We ran Boltzmann equation in r²SCAN on YAM (YAM) (temperature: 300) and found that its r2SCAN average phonon linewidth-to-frequency ratio at 300 K is 3.1 % and its relative coherence contribution to the lattice thermal conductivity at 300 K (r2SCAN) is 32 %.